Computed values

Q: What does r²SCAN+rVV10 give for Fm-3m ThP(100) on Fm-3m TiN(100)?
A: The work of separation is 1.39 J/m², the shortest distance across is 2.64 Å and the contact potential is 0.0849 eV.